According to r2SCAN meta-GGA, Li₂Si₂O₅ (space group Pbcn, orthorhombic) has a 1D u_rms(Li) at 0 K of 0.081 Å, a 1D u_rms(Si) at 0 K of 0.042 Å and a 1D u_rms(O) at 0 K of 0.058 Å.

According to r2SCAN meta-GGA, Zr3Mn7Fe2 (space group R-3m) has a volume per atom of 15.3 Å3/atom.

At the r2SCAN meta-GGA level, Pb₂UTeO₈ (space group P2₁/c, monoclinic) (evaluated at temperature T = 600 K) shows a cubic anharmonic force as a percentage of the harmonic force at classical thermal displacements of 21, a percentage contribution of four-phonon processes to the scattering of heat-carrying phonons of 16 and a 100 × κC/(κP + κC) of 32.

At the r2SCAN meta-GGA level, Ca₂CuO₃ (space group Immm, orthorhombic) (-1% (100) biaxial strain) shows a near-Fermi-level density of states (DOS, window half-width ≈ 0.2 eV) of 0.113 states/eV per atom, a total energy per atom referenced to zero strain of 2.989 meV atom⁻¹ and a mean in-plane normal stress in the tension-positive convention of -3.936 GPa.